DFT results

Compound	Symmetry	Theory	Result
Ir3 Mg1 Sn4 Sr2	P-4m2	r2SCAN	ΔE_hull 89 meV atom⁻¹; cohesive energy per atom 4.45 eV atom⁻¹; electronic density of states at the Fermi level N(EF) 0.62 per eV per atom; unenhanced Sommerfeld coefficient γ 14.6 mJ/(mol K²); crystallographic density Dx 8.98 g cm⁻³; heat of formation with spin-orbit effects included -0.474 eV atom⁻¹
Au8 Mn1	I4/mmm	r2SCAN	ΔE_hull 11 meV atom⁻¹; cohesive energy per atom 3.50 eV atom⁻¹; electronic density of states at the Fermi level N(EF) 0.33 per eV per atom; unenhanced Sommerfeld coefficient γ 7.11 mJ/(mol K²); crystallographic density Dx 17.37 g cm⁻³; heat of formation with spin-orbit effects included -0.103 eV atom⁻¹
Cu2 Ga5 Mg4	P2/m	r2SCAN	ΔE_hull 74 meV atom⁻¹; cohesive energy per atom 2.74 eV atom⁻¹; electronic density of states at the Fermi level N(EF) 0.29 per eV per atom; unenhanced Sommerfeld coefficient γ 7.5 mJ/(mol K²); crystallographic density Dx 5.10 g cm⁻³
Cr5 Mn1	Cmmm	r2SCAN	ΔE_hull 28 meV atom⁻¹; cohesive energy per atom 3.42 eV atom⁻¹; electronic density of states at the Fermi level N(EF) 0.45 per eV per atom; unenhanced Sommerfeld coefficient γ 6.42 mJ/(mol K²); crystallographic density Dx 6.56 g cm⁻³